DFT results

Formula	Space group	Theory	a [Å]	Unit-cell edge length b [Å]	Length of lattice vector c [Å]	ρ [g cm⁻³]	Mean nearest-neighbour (NN) spacing [Å]	Cell angle beta (conventional cell) [degrees]
monoclinic Ag1 Au3 Li4 S4	C2/m	PBEsol	12.44	6.697	6.046	6.369	2.357	117.8